Computed values

N12 run on W2BC2 (No. 44) finished: volume per atom = 9 Å³ per atom
r2SCAN+U+rVV10 run on CoBr2·6H2O (No. 12) finished: volume per atom = 10 Å³ per atom